Computed values

formula  symmetry  theory  theoretical absorption onset relative to the band gap [eV]  direct absorption edge (α = 10 μm⁻¹) [eV]  direct optical absorption coefficient α at λ = 589 nm [per μm]  theoretical maximum power conversion efficiency of a 0.5 μm thick solar cell from direct absorption [%]
LaAuTe2  Pbcm  r2SCAN+rVV10 shifted to the HSE06 gap  0.14  1.90  21  28.1
As2S4Sr  P1, No. 1  r2SCAN+rVV10 shifted to the HSE06 gap  0.10  2.75  0.00  17.5
GdI6Ir  C2, No. 5  r2SCAN+rVV10 shifted to the HSE06 gap  0.26  2.93  0.00  7.1
BiCuIrO6  Pc, No. 7  r2SCAN shifted to the HSE06 gap  0.14  1.35  43  28.5
TlAcI  R-3m  r2SCAN shifted to the HSE06 gap + spin-orbit coupling  0.23  1.37  37  12.6
Cs2O2Se2U  C2/m, No. 12  r2SCAN shifted to the HSE06 gap + spin-orbit coupling  0.16  2.39  0.56  18.8
AuBiO2  C2/m, No. 12  r2SCAN shifted to the HSE06 gap + spin-orbit coupling  0.69  3.12  0.00  10.4
Bi3Mg6Sb  Cmc2_1, No. 36  r2SCAN shifted to the HSE06 gap + spin-orbit coupling  0.00  1.59  26  8.3
Al2HgPo4  I-4, No. 82  r2SCAN+rVV10 shifted to the HSE06 gap  0.06  1.93  16  26.2
CrF5MgS  P-1, No. 2  r2SCAN+U shifted to the HSE06 gap  1.00  3.29  0.00  4.5
HgI3Li  Cmc2_1, No. 36  r2SCAN shifted to the HSE06 gap + spin-orbit coupling  0.04  3.09  0.00  13.2
F7In2RbZn2  R32, No. 155  r2SCAN shifted to the HSE06 gap  0.80  3.62  0.00  3.5